DFT results

When hexagonal CeNi4B (space group P6/mmm) is calculated with DFT (r2SCAN), the V/N is 12.3 Å³/atom.